Calculated properties

formula & space group & system & theory & mean isomer shift against α-iron [mm/s] \\
\hline
monoclinic Nb$_2$FeRuSb$_2$ & No. 6 & 57Fe Mössbauer spectroscopy & r2SCAN & 0.06 \\